DFT results

[r²SCAN] SnZrO4 in Pmn2_1, #31: density = 6.07 g/cm³, cohesive energy = 6.16 eV/atom
[r²SCAN+U] Mg11Mn2O13 in Immm: density = 3.90 g/cm³, energy above competing phases = 13 meV/atom